DFT results

At the PBEsol+DMFT at 600 K with a fixed double counting level, CoSe2 (P-3m1) (double counting: fixed, kelvin: 600) shows a spectral weight on magnetic ions normalised to the total at the poorer edge of the DMFT energy gap, assigned 0 if there is no gap or a broad band sets it of 0.00 %.